Boltzmann equation in the hybrid HSE06 predicts that Ag₂HgGeTe₃Se (Cm, monoclinic) (temperature: 300) has a mean relative phonon linewidth at 300 K (BTE, HSE06) of 7.46 % and a coherence fraction κC/κL at 300 K (HSE06, BTE) of 19.93 %.